Calculations on Al$_3$Ca$_2$Mn (space group P6$_3$/mmc, no. 194) with r2SCAN yield a computed electronic band gap of 0.0 eV. With r2SCAN, we obtain for Ni2PtAu (space group Pmmm) a magnetic moment per atom of 0.5 μB/atom.